Computed values

With r2SCAN with HSE06 band edges, we obtain for As-site S (S_As) in monoclinic ZnAs2 (4e site, x = 0.07, y = 0.74, z = 0.89, in the growth limit that most favours the defect) an E_form (EF at midgap) of 1.55 eV.
Calculations on BiAlTeCl4 (I-4) with r2SCAN+rVV10 yield an electron effective mass m* of 2.30 m_e.
Calculations on In3PAsSb (Cm) with PBEsol yield a bulk elastic modulus of 54 GPa.
With HSE06, we obtain for NiGeAsO6 (P-31c) a maximum absolute local magnetic moment on Ni (atomic-sphere integration) of 1.91 μ_B and a maximum absolute local magnetic moment on O (atomic-sphere integration) of 0.17 μ_B.
Calculations on Mg11Mn2O13 (Immm) with r2SCAN+U yield a conduction-band density-of-states effective mass of 0.38 m_e, a conduction-band effective DOS at 300 K of 5.8e+18 cm⁻³, an energy distance to the next-lowest conduction band with the same spin orientation of 0.39 eV, a valence-band hole effective mass of 2.6 m_e, a valence-band density-of-states effective mass of 6.8 m_e and a Nv at 300 K of 4.5e+20 cm⁻³.
With HSE06, we obtain for Mg-site Na neighboring Mg-site Sc (Na_Mg–Sc_Mg) in MgO (Fm-3m) (remark: at or just beyond a band edge in HSE06) a (0/-) defect level above the top of the valence band of 6.66 eV and a (0/-) defect level below the bottom of the conduction band of -0.12 eV.
With HISS, we obtain for CN (Pnnm) a frequency of the lowest Γ-point optical mode (negative values denote imaginary frequencies) of 305.8 cm^-1.
Calculations on a neutral Pt antisite on the In site (Pt_In) in Pt3In (P6_3/mmc) (indium-rich, 24 atoms/cell) with HSE06 (remark: doubtful: it includes the strain energy of another functional's geometry) yield a defect formation energy of 3.2 eV.